Simulation summary

1. InAuPtPd in Pmmm, #47: r²SCAN maximum phonon energy 22 meV
2. MoZrN2 in Pnma, #62: r²SCAN net magnetic moment μ 0.00 μ_B/atom